r2SCAN+rVV10 with HSE06 band edges predicts that the point defect V_Pd in palladium iodate [Pbca, orthorhombic] (μi fixed by the host's decomposition phases) has a defect formation energy at mid-gap of 1.29 eV.

r2SCAN+D3(BJ) predicts that InGa3Te2Se2 [R3m] (-1% biaxial strain in the (0001) plane) (remark: without LO-TO splitting) has a highest phonon wavenumber at q = 0 (without LO–TO splitting) of 294 cm⁻¹.

r2SCAN predicts that TaAu3 [P4/nmm] has a shear modulus of elasticity of 23 GPa and a modulus of elasticity in tension of 66 GPa.

r2SCAN predicts that RbCoTiS3 [P21/m] has a max. atomic-sphere spin moment ms of 1.75 Bohr magnetons.

r2SCAN+rVV10 gives C37H28O4 [I-4, tetragonal] an ab-plane hole mass of 15 m_0 and a c-axis hole mass mh,c of 4.8 m_0.

HSE06 gives C5H10N3O4P [P-1, triclinic] a computed VBM–CBM gap of 4.24 eV.

r2SCAN predicts that Ti6MoBi2 [P-62m, hexagonal] has a distance between the nearest titanium and molybdenum atoms of 2.54 Å and a distance between the nearest titanium and bismuth atoms of 2.90 Å.

r2SCAN+U predicts that CaCrP2O7 [P-1, triclinic] has a Ca-site Vzz of 2.89 ×10²¹ V/m², a calcium electric field gradient (EFG) asymmetry parameter of 0.42, a magnitude of the Ca quadrupole coupling constant of 2.85 MHz, a highest NQR transition frequency for Ca of 0.600 MHz, a Cr-site Vzz of -2.37 ×10²¹ V/m² and a chromium electric field gradient (EFG) asymmetry parameter of 0.65.

HSE06 + SOC gives Ir3Ge7 [Im-3m, cubic] an intrinsic thermopower at 300 K with a scattering rate proportional to the density of states of -35 uV/K, an intrinsic thermopower at 600 K with a scattering rate proportional to the density of states of -24 uV/K and an intrinsic thermopower at 900 K with a scattering rate proportional to the density of states of -17 uV/K.

r2SCAN gives CsZn4BiAs2 [P4/mmm, tetragonal] (-1% [001] uniaxial strain) a lowest zone-center optical phonon frequency (negative if imaginary) of -42.48 cm⁻¹.

r2SCAN predicts that LaPdZn3 [P63/mmc, hexagonal] has an ε2 at 0.5 eV excluding the intraband (Drude) term of 63, an ε2 at 0.75 eV excluding the intraband (Drude) term of 55, an ε2 at 1 eV excluding the intraband (Drude) term of 47, an ε2 at 1.25 eV excluding the intraband (Drude) term of 40, an ε2 at 1.5 eV excluding the intraband (Drude) term of 27 and an ε2 at 2 eV excluding the intraband (Drude) term of 18.

r2SCAN predicts that Gd2GaGe [Amm2] has a magnetic moment per atom of 3.81 μB/atom.